crystal & symmetry & method & net moment [μB per formula unit] \\
\hline
Au$_2$Mn & I4/mmm & HSE06 & 4.33 \\